Simulation summary

Compound & Symmetry & Case & Theory & Remark & Result \\
\hline
Mo$_{2}$Cu$_{3}$ & P4/nmm, #129 & in the Ta$_{2}$Cu$_{3}$ lattice & MS-PBEl & doubtful & R at 589 nm 56.65 %; refractive index at 589 nm 3.011; absorption index k at 589 nm 3.420 \\
SnP$_{2}$Se$_{3}$S$_{3}$ & R3, #146 & - & r2SCAN + spin-orbit coupling & The undoped crystal's own electrons and holes change the coefficient by 10 μV/K or more up to 10¹⁸ per cm³ at 900 K, and the second set's often at heavier doping and lower temperature too. Those values hang on the gap, and on giving electrons and holes the same relaxation time. r2SCAN usually makes a gap too narrow. HSE06 gives these bands a gap of 1.51 eV & intrinsic S at T = 600 K (DOS scattering model) -811 μV K⁻¹; intrinsic S at T = 900 K (DOS scattering model) -509 μV K⁻¹ \\